Computed values

the study of a defect in HSE06 (in r²SCAN+rVV10's lattice) predicts that W-site Ru (Ru_W) in WO2F2 (Pmc2_1, #26) has a HSE06 donor ionization energy of 2.94 eV, an EA − E_VBM of the defect (HSE06) of 1.87 eV and a deepest defect transition level measured from the nearer of the VBM and CBM (HSE06) of 1.87 eV.
a hydrogen-like model (on r²SCAN+rVV10's band mass) predicts that the H interstitial (H_i) in mercury cadmium sulfide (HgCd3S4) (P-43m, #215) (remark: a hydrogen-like estimate) has a HSE06 donor ionization energy of 0.01 eV and a deepest defect transition level measured from the nearer of the VBM and CBM (HSE06) of 0.01 eV.
the study of a defect in HSE06 (with r²SCAN's lattice and size correction) predicts that Ta-site Ti (Ti_Ta) in barium tantalum oxide (BaTa6O16) (Amm2, #38) has a HSE06 donor ionization energy of 2.94 eV, an EA − E_VBM of the defect (HSE06) of 0.76 eV and a deepest defect transition level measured from the nearer of the VBM and CBM (HSE06) of 0.76 eV.